Simulation summary

Task: estimate the a dielectric-dependent hybrid+SOC result for a β-(AlxGa1−x)2O3 (x = 0.375)/β-Al1.25In0.25Ga0.5O3 heterostructure, coherently strained to (010)-oriented β-Ga2O3 (remark: this method failed a lab check: barrier for holes).
Answer: valence band step from β-Al1.25In0.25Ga0.5O3 to β-Al0.75Ga1.25O3 0.148 eV

Task: estimate the HSE06+SOC result for an AlAs1−xPx (x = 0.25)/Ge heterostructure, coherently strained to (110)-oriented Ge.
Answer: valence band step from Ge to AlAs0.75P0.25 -1.34 eV, calculated bandgap of AlAs0.75P0.25 1.98 eV and calculated bandgap of Ge 0.716 eV

Q: What does HSE06+SOC give for a MgSe/InP heterostructure, coherently strained to (110)-oriented AlP0.5Sb0.5?
A: The valence band step from InP to MgSe is -1.430 eV, the calculated bandgap of MgSe is 3.550 eV and the calculated bandgap of InP is 1.424 eV.

Task: estimate the a dielectric-dependent hybrid+SOC result for K0.5Ag0.5Ta0.5Nb0.5O3/BiScO3 on K0.5Ag0.5Ta0.5Nb0.5O3(001).
Answer: valence band step from BiScO3 to K0.5Ag0.5Ta0.5Nb0.5O3 -0.370 eV, calculated bandgap of K0.5Ag0.5Ta0.5Nb0.5O3 3.114 eV and calculated bandgap of BiScO3 3.573 eV

Q: What does HSE06+SOC give for a MgxZn1−xO (x = 0.1875)/ZnO heterostructure, coherently strained to (0001)-oriented ZnO (remark: this method failed a lab check: barrier for holes)?
A: The valence band step from ZnO to Mg0.1875Zn0.8125O is -0.117 eV.

Task: estimate the a dielectric-dependent hybrid+SOC result for SrZr0.25Ge0.75O3/Sr0.5Pb0.5TiO3 on SrTiO3(001).
Answer: valence band step from Sr0.5Pb0.5TiO3 to SrZr0.25Ge0.75O3 -1.130 eV, calculated bandgap of SrZr0.25Ge0.75O3 4.688 eV and calculated bandgap of Sr0.5Pb0.5TiO3 2.535 eV

Q: What does a dielectric-dependent hybrid+SOC give for a BaSnxTi1−xO3 (x = 0.25)/SrSnO3 heterostructure, coherently strained to (001)-oriented SrSnO3?
A: The valence band step from SrSnO3 to BaSn0.25Ti0.75O3 is 0.609 eV, the calculated bandgap of BaSn0.25Ti0.75O3 is 3.458 eV and the calculated bandgap of SrSnO3 is 4.281 eV.

Task: estimate the a dielectric-dependent hybrid+SOC result for a β-Al1.25In0.5Ga0.25O3/β-Al1.5In0.25Ga0.25O3 heterostructure, coherently strained to (010)-oriented β-Al1.5In0.25Ga0.25O3 (remark: this method failed a lab check: barrier for holes).
Answer: valence band step from β-Al1.5In0.25Ga0.25O3 to β-Al1.25In0.5Ga0.25O3 0.012 eV

Task: estimate the a dielectric-dependent hybrid+SOC result for a SrTixGe1−xO3 (x = 0.5)/KxNa1−xNbO3 (x = 0.5) heterostructure, coherently strained to (001)-oriented SrTiO3.
Answer: valence band step from K0.5Na0.5NbO3 to SrTi0.5Ge0.5O3 0.139 eV, calculated bandgap of SrTi0.5Ge0.5O3 4.63 eV and calculated bandgap of K0.5Na0.5NbO3 3.11 eV

Task: estimate the HSE06+SOC result for a Ge1−xSnx (x = 0.0625)/ZnSe heterostructure, coherently strained to (110)-oriented Ge.
Answer: valence band step from ZnSe to Ge0.9375Sn0.0625 1.697 eV, calculated bandgap of Ge0.9375Sn0.0625 0.482 eV and calculated bandgap of ZnSe 2.319 eV

Task: estimate the HSE06+SOC result for an InxAl1−xAs (x = 0.4375)/InxAl1−xP (x = 0.4375) heterostructure, coherently strained to (001)-oriented In0.875Ga0.125P.
Answer: valence band step from In0.4375Al0.5625P to In0.4375Al0.5625As 0.320 eV, calculated bandgap of In0.4375Al0.5625As 1.600 eV and calculated bandgap of In0.4375Al0.5625P 1.840 eV

Task: estimate the HSE06+SOC result for an InxGa1−xN (x = 0.125)/GaN heterostructure, coherently strained to (0001)-oriented GaN (remark: this method failed a lab check: barrier for holes).
Answer: valence band step from GaN to In0.125Ga0.875N 0.137 eV

Task: estimate the HSE06+SOC result for Al0.375Ga0.625P0.5Sb0.5/Al0.75Ga0.25As0.375Sb0.625 on InP(001).
Answer: valence band step from Al0.75Ga0.25As0.375Sb0.625 to Al0.375Ga0.625P0.5Sb0.5 -0.082 eV, calculated bandgap of Al0.375Ga0.625P0.5Sb0.5 1.253 eV and calculated bandgap of Al0.75Ga0.25As0.375Sb0.625 1.409 eV

Task: estimate the a dielectric-dependent hybrid+SOC result for a LaScO3/BaZrxHf1−xO3 (x = 0.75) heterostructure, coherently strained to (001)-oriented BaSnO3.
Answer: valence band step from BaZr0.75Hf0.25O3 to LaScO3 0.373 eV, calculated bandgap of LaScO3 6.044 eV and calculated bandgap of BaZr0.75Hf0.25O3 5.356 eV

Q: What does a dielectric-dependent hybrid+SOC give for a LaGaO3/AgTaO3 heterostructure, coherently strained to (001)-oriented AgTaO3?
A: The valence band step from AgTaO3 to LaGaO3 is -0.632 eV, the calculated bandgap of LaGaO3 is 5.692 eV and the calculated bandgap of AgTaO3 is 3.324 eV.

Q: What does HSE06+SOC give for a GaAs/ZnS1−xTex (x = 0.5625) heterostructure, coherently strained to (110)-oriented GaAs?
A: The valence band step from ZnS0.4375Te0.5625 to GaAs is 0.322 eV, the calculated bandgap of GaAs is 1.30 eV and the calculated bandgap of ZnS0.4375Te0.5625 is 2.04 eV.

Task: estimate the HSE06+SOC result for a GaAs/ZnxMg1−xSe (x = 0.625) heterostructure, coherently strained to (110)-oriented GaAs.
Answer: valence band step from Zn0.625Mg0.375Se to GaAs 1.226 eV, calculated bandgap of GaAs 1.304 eV and calculated bandgap of Zn0.625Mg0.375Se 2.685 eV

Task: estimate the a dielectric-dependent hybrid+SOC result for SrHfO3/Ba0.5Pb0.5SnO3 on Ba0.5Pb0.5SnO3(001).
Answer: valence band step from Ba0.5Pb0.5SnO3 to SrHfO3 -0.336 eV, calculated bandgap of SrHfO3 6.434 eV and calculated bandgap of Ba0.5Pb0.5SnO3 3.025 eV

Q: What does HSE06+SOC give for In0.125Ga0.875N/Al0.25Ga0.75N on GaN(0001) (remark: this method failed a lab check: barrier for holes)?
A: The valence band step from Al0.25Ga0.75N to In0.125Ga0.875N is 0.308 eV.